First-principles data

Crystal, Symmetry, Case, observed, Method, Remark, Result
RbMgBiCl6, "P312, No. 149", -, -, PBEsol, -, K0 15 GPa
amorphous C56B44 (ρ = 2.977 g/cm³), -, -, -, r2SCAN+rVV10, a learned potential made the glass; the glass is under strong stress; this method failed its lab check; its conductivities tend to be low, thermal conductivity at 100 K from Allen-Feldman theory 0.476 W m-1 K-1; thermal conductivity at 150 K from Allen-Feldman theory 0.918 W m-1 K-1; thermal conductivity at 200 K from Allen-Feldman theory 1.36 W m-1 K-1; thermal conductivity at 250 K from Allen-Feldman theory 1.74 W m-1 K-1; thermal conductivity at 400 K from Allen-Feldman theory 2.53 W m-1 K-1; thermal conductivity at 500 K from Allen-Feldman theory 2.83 W m-1 K-1
Sc10Ge3Sb3, "P-62m, No. 189", -, -, r2SCAN+rVV10, -, particle elongation (Gibbs–Wulff construction) 1; Wulff shape flatness 1.168; area fraction of the dominant facet family in the Wulff shape 38 %; average surface energy of the equilibrium crystal shape 1.40 J m-2; energy of formation of a 5 nm nanocrystal -0.711 eV/atom; sphericity of the Wulff shape 0.95
La3WO6(BO3), "P63, No. 173", -, -, r2SCAN, -, maximum longitudinal piezoelectric modulus e 2.78 C/m2; largest longitudinal open-circuit electric field per unit uniaxial stress 79.9 mV m/N
Fm-3m MnS(100) on Pna21 ZnSiN2(010), -, -, -, r2SCAN+rVV10, -, work of separation W_sep 2.05 J m-2; shortest nearest-neighbor distance across the interface 2.05 angstrom; interface dipole -0.81 eV
NbPt3, "I4/mmm, No. 139", "neutral boron interstitial, cell size N_atoms = 36", -, BEEF-vdW, -, density of electronic states g(E) within roughly 0.4 eV on either side of the Fermi level 0.575 states/eV per atom
PbMg(SO4)2, "C2/m, No. 12", -, -, r2SCAN, -, S–O nearest-neighbor distance 1.45 angstrom; Mg–O nearest-neighbor distance 2.00 angstrom; Pb–O nearest-neighbor distance 2.61 angstrom
SnNb2O6, R3m, at 300 K, -, r2SCAN, -, phonon thermal conductivity along the a axis 1.2 W m-1 K-1; lattice thermal conductivity along the b axis 1.2 W m-1 K-1; c-axis lattice thermal conductivity 1.0 W m-1 K-1
BiCuSCl2, "Cmcm, No. 63", -, -, r2SCAN with spin–orbit coupling, "The undoped crystal's own electrons and holes change the coefficient by 10 μV/K or more up to 10¹⁹ per cm³ at 600 K and up to 10²⁰ at 900 K, and the second set's often at heavier doping and lower temperature too. Those values, of which some even have their sign reversed, hang on the gap, and on giving electrons and holes the same relaxation time. r2SCAN usually makes a gap too narrow. HSE06 gives these bands a gap of 1.26 eV", ni at room temperature 1.3e+16 cm^-3; ni at 600 K 3.6e+18 cm^-3; ni at 900 K 2.9e+19 cm^-3
Al3BSb4, Amm2, -, -, SevenNet-0 (machine-learned potential), -, formation energy 0.08 eV/atom
ScTaPt2, "Amm2, No. 38", -, -, r2SCAN, -, mean Bader atomic volume of scandium 9.9 Å3; mean Bader atomic volume of tantalum 14.2 Å3; mean Bader atomic volume of platinum 22.3 Å3
As2Sb2Te2Se, "P21/m, No. 11", -, -, PET-MAD-S 1.6 (machine-learned potential), doubtful: it includes the strain energy of another functional's geometry, enthalpy of mixing ΔH_mix from the R-3m end members As2Sb2Te3 and As2Sb2Se3 12.80 meV per atom
TaV4W5, "P4/mmm, No. 123", -, -, r2SCAN, -, stiffness matrix element C11 376 GPa; stiffness matrix element C12 194 GPa; stiffness matrix element C13 199 GPa; stiffness matrix element C33 382 GPa; stiffness matrix element C44 45.2 GPa; stiffness matrix element C66 47.6 GPa
Mn2TiAl, "P4/mmm, No. 123", -, -, r2SCAN, -, average interband contribution to Im(ε) in the 800–2500 nm range 27
KMnFeCl6, "P312, No. 149", -, -, r2SCAN+U+rVV10 shifted to the HSE06 gap, -, calculated excess of the optical onset over the energy gap 0.04 eV; direct-transition absorption onset at α = 10 × 10⁴ cm⁻¹ 2.42 eV; direct optical absorption coefficient α at λ = 589 nm 0.00 per μm; ideal solar cell efficiency for a 0.5 μm thick absorber with direct absorption only 12.0 %
magnesium/zinc sulfide (001) interface, -, -, -, r2SCAN, -, interface energy -1.87 J m-2
Sr2Pd3Si5, "Ibam, No. 72", -, -, r2SCAN, -, worst-axis resistivity scaling figure of merit ρ0 × λ 29.1 ×10⁻¹⁶ Ω m²
GaAl2As3, "P3m1, No. 156", -, -, LDA, -, mean atomic volume 22.4 Å^3/atom
Sc8C3OSe4, "R-3m, No. 166", -, -, r2SCAN, -, "per-atom electron population of the occupied Se(4p) states 4.7; selenium 4p band centre (filled states only, Fermi level at zero) -4.38 eV"
La2Pd4CuSi3, "P-4m2, No. 115", -, -, r2SCAN, -, "per-atom electron population of the occupied Cu(3d) states 9.7; copper 3d band centre (filled states only, Fermi level at zero) -2.69 eV; per-atom electron population of the occupied Si(3p) states 2.9; silicon 3p band centre (filled states only, Fermi level at zero) -3.10 eV"
Sb2Te2S, R-3m, -, -, r2SCAN with spin–orbit coupling, "The undoped crystal's own electrons and holes change the coefficient by 10 μV/K or more up to 10¹⁸ per cm³ at 300 K, up to 10¹⁹ at 600 K and up to 10¹⁹ at 900 K, and the second set's often at heavier doping and lower temperature too. Those values hang on the gap, and on giving electrons and holes the same relaxation time. r2SCAN usually makes a gap too narrow. HSE06 gives these bands a gap of 0.15 eV", intrinsic conductivity per unit relaxation time (σ/τ) at T = 600 K 0.49 ×10¹⁸ per Ω m s; intrinsic conductivity per unit relaxation time (σ/τ) at T = 900 K 1.5 ×10¹⁸ per Ω m s
Ba5GeN2, "Pmmn, No. 59", treated as non-magnetic, -, r2SCAN, -, mean atomic volume 33.0 Å^3/atom
Ca3Al2P4, "C2/c, No. 15", 600 K, -, r2SCAN, -, frequency at which the normalised accumulated lattice thermal conductivity reaches 50% 61 cm^-1; frequency at which the normalised accumulated lattice thermal conductivity reaches 90% 212 cm^-1
LaAuO3, Pbcm, holes, -, HSE06 with spin–orbit coupling, -, peak thermoelectric power factor per relaxation time at room temperature 18 ×10¹⁰ W/(m K² s); peak thermoelectric power factor per relaxation time at 600 K 26 ×10¹⁰ W/(m K² s); peak thermoelectric power factor per relaxation time at 900 K 27 ×10¹⁰ W/(m K² s)
amorphous Al2O3, -, "Si on Al's site, mean over sites, Fermi level at the valence band's top, against Si and fcc Al", -, r2SCAN, the same calculation in HSE06 failed its lab check; a learned potential made the glass, defect formation energy E_f in the +1 charge state -0.71 eV; defect formation energy E_f in the 0 charge state 3.60 eV; defect formation energy E_f in the -1 charge state 7.07 eV
ErPdSb, "F-43m, No. 216", 300 K, -, r2SCAN, -, phonon frequency at 50% of cumulative κ_lat (grain size 100 nm) 72 cm^-1; phonon frequency at 90% of cumulative κ_lat (grain size 100 nm) 125 cm^-1
LaCuMg2S4, "Cmcm, No. 63", valence-band holes, -, r2SCAN with spin–orbit coupling, -, Seebeck coefficient at 900 K and a carrier concentration of 1e+18 cm⁻³ 711 μV K⁻¹; Seebeck coefficient at 900 K and a carrier concentration of 1e+19 cm⁻³ 514 μV K⁻¹; Seebeck coefficient at 900 K and a carrier concentration of 1e+20 cm⁻³ 320 μV K⁻¹; Seebeck coefficient at 900 K and a carrier concentration of 1e+21 cm⁻³ 150 μV K⁻¹
wurtzite BeO, P63mc, -2% biaxial strain in the (10-10) plane, "unstrained BeO (bromellite (wurtzite type), P63mc): refractive index = 1.719 (at 589 nm); unstrained BeO (wurtzite, P63mc): exciton binding energy = 175 meV", HSE06+BSE, -, electron–hole binding energy of the lowest direct excitonic state 0.675 eV; E_opt (first bright exciton) 9.197 eV; refractive index at 589 nm including excitonic effects 1.787
Ba5SrTe6, "C2/m, No. 12", -, -, r2SCAN with spin–orbit coupling, -, intrinsic Seebeck coefficient at 900 K with DOS scattering -361 μV K⁻¹
Sc2Zn4Al3, Cmce, -, -, r2SCAN, -, electric field gradient Vzz at Sc 2.37 ×10²¹ V/m²; electric field gradient asymmetry η at the scandium nucleus 0.00; modulus of the scandium nuclear quadrupole coupling e²Qq/h 12.6 MHz; highest nuclear quadrupole resonance frequency of scandium 2.70 MHz
Bi4Se3(0001) (R-3m) covered by tantalum nitride (10-11) (P-6m2), -, -, -, r2SCAN+rVV10, -, work of separation W_sep 2.91 J m-2; shortest nearest-neighbor distance across the interface 2.57 angstrom; V_CPD -0.28 eV
Sr2AuP, P21/m, -, -, r2SCAN+rVV10, -, energy separation between the two highest valence bands 0.09 eV